First-principles data

aktashite (Cu6Hg3As4S12) by HSE06 => cell volume (hexagonal axes) 1562 Å³, number of atoms in the cell 75
Be3ZnS3Se in R3m by BEEF-vdW => cell volume (hexagonal axes) 401.7 Å³, number of formula units Z 3
Lu2Mg3O6 in C2/m by r2SCAN => unit cell volume 259.2 Å³, number of atoms in the cell 22
H2TaNbO6 in C2/c by PBE => volume of the conventional unit cell (40 atoms) 520.3 Å³
Yb3Ag2HgGe3 in Ima2 by r2SCAN => unit cell volume 760.3 Å³, number of atoms in the cell 36
Ba2La2Bi3 in R-3m by r2SCAN+rVV10 => volume of the unit cell (hexagonal axes, 21 atoms) 961.4 Å³, volume per atom 45.78 Å³
Pt2BiP3 in P21 by PBEsol => volume of the unit cell 212.7 Å³, number of formula units Z 2
BaLu2ZnO5 in Pmmn by r2SCAN => unit-cell volume 241.6 Å³, number of atoms in the cell 18
ZrNi3Ge2 in P63/mmc by PET-OMat-S (machine-learned potential) => unit cell volume 167.3 Å³, number of formula units Z 2
Na2Mg2Zn15 in R-3m by r2SCAN => unit cell volume (hexagonal axes, Z = 3) 928.5 Å³
TiTaGe2 in Amm2 by PET-OMat-S (machine-learned potential) (remark: doubtful) => unit cell volume 133.9 Å³, number of atoms in the cell 8
Cr4AgZnO8 in F-43m by HSE06 => cell volume V 603.8 Å³, number of formula units Z 4
TiCo4Cu in F-43m by PBEsol => cell volume (24 atoms) 274.4 Å³
WAlO4 in P21/c by HSEsol => volume of the unit cell (Z = 2) 118.7 Å³
KGaF4 in P4/mmm by PBEsol (remark: doubtful: two programs disagree under PBEsol) => unit cell volume 93.42 Å³, number of formula units Z 1
GaAlP2 in R3m by PBE => unit cell volume (hexagonal axes) 250.4 Å³, number of formula units Z 3